Al2B4P5N in No. 21
functional: r2SCAN meta-GGA
volume of the unit cell: 312.3 Å³
number of atoms in the cell: 24

Sr2NiWS6 in No. 225
functional: DFT (PBE)
volume of the unit cell (40 atoms): 839.2 Å³

zinc carbodiimide in No. 131
functional: r2SCAN meta-GGA
volume of the unit cell: 103.1 Å³
number of formula units Z: 2

Ca2Pb(TeO3)3 in P21/c
functional: r²SCAN+rVV10
volume of the unit cell (60 atoms): 1047 Å³

TlSi3As3 in No. 55
functional: r²SCAN+rVV10
volume of the unit cell (28 atoms): 685.7 Å³

In3O4Br in No. 123
functional: MACE-MPA-0 (machine-learned potential)
volume of the unit cell (8 atoms): 127.2 Å³

Sr2HfSnO6 in No. 225
functional: MACE-MPA-0 (machine-learned potential)
volume of the unit cell (40 atoms): 557.9 Å³
volume per atom: 13.95 Å³

LiLa2AgO2S2 in P-4m2
functional: vdW-DF-C09
volume of the unit cell (Z = 1): 141.6 Å³

Ca2BN2Cl in No. 166
functional: r2SCAN meta-GGA
volume of the unit cell (hexagonal axes): 315.9 Å³
number of formula units Z: 3

InGaS3 in Cmc21
functional: HSE06+D3(BJ)
volume of the unit cell (20 atoms): 429.3 Å³
volume per atom: 21.46 Å³

ordered Cd0.8Hg0.2S0.2Se0.8 in No. 160
functional: PET-MAD-S 1.6 (machine-learned potential)
volume of the unit cell (hexagonal axes, 30 atoms): 849.0 Å³

vacancy-ordered double perovskite rubidium hexaiodoplatinate(IV)
functional: PET-OMAD-S (machine-learned potential)
volume of the unit cell: 1378 Å³
number of atoms in the cell: 36
volume per atom: 38.29 Å³

CeLaAl2Si2 in No. 44
functional: PET-OMat-S (machine-learned potential)
volume of the unit cell: 266.4 Å³
number of atoms in the cell: 12
volume per atom: 22.20 Å³

RbTcF6 in No. 225
functional: BEEF-vdW
volume of the unit cell (Z = 4): 854.6 Å³
volume per atom: 26.70 Å³

TiSiO4 in I41md
functional: rigid-ion Morse (force field)
volume of the unit cell (24 atoms): 226.2 Å³

Rb3InI4 in Cmmm
functional: r²SCAN+rVV10
volume of the unit cell (Z = 2): 749.0 Å³

ZnBi2O4 in C2/m
functional: DFT (PBEsol)
volume of the unit cell: 207.4 Å³
number of formula units Z: 2
volume per atom: 14.81 Å³

InBiO4 in C2/c
functional: HSE06 hybrid DFT
volume of the unit cell: 300.3 Å³
number of formula units Z: 4

Eu2Mn5Al12 in R-3m
functional: r2SCAN meta-GGA
volume of the unit cell (hexagonal axes, Z = 3): 961.6 Å³
volume per atom: 16.87 Å³

Heusler Ni2ZnGe
functional: r2SCAN meta-GGA
volume of the unit cell: 188.8 Å³
number of formula units Z: 4
volume per atom: 11.80 Å³

calcium selenite in No. 62
functional: MACE-MPA-0 (machine-learned potential)
volume of the unit cell (20 atoms): 300.9 Å³

BaTe2O6 in No. 63
functional: r2SCAN meta-GGA
volume of the unit cell: 530.6 Å³
number of atoms in the cell: 36
volume per atom: 14.74 Å³

Ti4AlC2As in P-6m2
functional: r2SCAN meta-GGA
volume of the unit cell: 108.7 Å³
number of atoms in the cell: 8

BaPr4Ni5 in No. 63
functional: r2SCAN meta-GGA
volume of the unit cell: 974.8 Å³
number of atoms in the cell: 40
volume per atom: 24.37 Å³